Calculations on orthorhombic Ca2CeO4 (Pbam, no. 55) with DFT-r2SCAN yield a density of 4.66 g cm⁻³, a signed distance to the hull of all other phases (positive above) of 39 meV per atom and a cohesion energy of 6.18 eV atom⁻¹.
Calculations on ScPd2Ga (Fm-3m) with DFT-r2SCAN yield a density of 8.55 g cm⁻³, a signed distance to the hull of all other phases (positive above) of -12 meV per atom, a cohesion energy of 4.65 eV atom⁻¹ and a DOS(E_F) of 0.47 per eV per atom.